formula & space group & theory & result \\
\hline
Ca$_{3}$MgCu$_{2}$ & P4/mmm & r²SCAN+SOC & conventional cell volume (Z = 1) 150.3 Å³; volume per atom 25.05 Å³ \\
RbPuVS$_{4}$ & P2$_{1}$/m & r²SCAN+rVV10 & unit-cell volume (14 atoms) 359.9 Å³ \\
Ca$_{3}$Pb$_{4}$Se$_{7}$ & R$\bar{3}$m & r²SCAN+rVV10 & unit cell volume (hexagonal axes) 1169 Å³; number of atoms in the cell 42 \\
BeTe & F$\bar{4}$3m & r²SCAN & cell volume (8 atoms) 181.1 Å³ \\
SiC & Pbam & r²SCAN & volume of the conventional unit cell 168.5 Å³; number of formula units Z 8 \\
Li$_{2}$NaPb & Fm$\bar{3}$m & GGA-PBE & unit cell volume (Z = 4) 348.1 Å³; volume per atom 21.75 Å³ \\
Y$_{2}$ZrCu$_{6}$ & P6/mmm & r²SCAN & volume of the conventional unit cell 153.9 Å³; number of formula units Z 1 \\
open-framework Si (Si24) & Cmcm & spline MEAM (force field) & unit cell volume 504.2 Å³; number of atoms in the cell 24; volume per atom 21.01 Å³ \\